DFT results

We ran r2SCAN+rVV10 on In<sub>2</sub>SbAs [P-4m2] (remark: without LO-TO splitting) and found that its maximum zone-center phonon frequency (no LO-TO splitting) is 202 1/cm.
We ran LDA on NiSn [Pm-3m] (remark: without LO-TO splitting) and found that its maximum zone-center phonon frequency (no LO-TO splitting) is 132 1/cm.
When CaSn<sub>2</sub>S<sub>3</sub> [I4/mmm] is calculated with r2SCAN (remark: without LO-TO splitting), the maximum zone-center phonon frequency (no LO-TO splitting) is 222 1/cm.
When Nb(S2)(P2S6) [Cmce] is calculated with r2SCAN+rVV10 (remark: without LO-TO splitting), the maximum zone-center phonon frequency (no LO-TO splitting) is 638 1/cm.
We ran r2SCAN on HfNbTa2Ge2 [Cmcm] (at 5 GPa) (remark: without LO-TO splitting) and found that its maximum zone-center phonon frequency (no LO-TO splitting) is 280 1/cm.
When PtIr<sub>2</sub>Cu<sub>3</sub> [P-6m2] (+2.25% biaxial strain in the (0001) plane, other dimensions held) is calculated with PBEsol (remark: without LO-TO splitting), the maximum zone-center phonon frequency (no LO-TO splitting) is 225 1/cm.
We ran MACE-MPA-0 (machine-learned potential) on NbCuIn2 [P4/mmm] (remark: without LO-TO splitting) and found that its maximum zone-center phonon frequency (no LO-TO splitting) is 208 1/cm.
We ran MACE-MPA-0 (machine-learned potential) on monoclinic Cu2SiS3 [Cc] (+3.6% shear strain between [010] and [100]) (remark: without LO-TO splitting) and found that its maximum zone-center phonon frequency (no LO-TO splitting) is 515 1/cm.